[an estimate of the branch point (r2SCAN+rVV10)] chalcopyrite CdSnP2 (I-42d): charge neutrality level above the VBM = 0.28 eV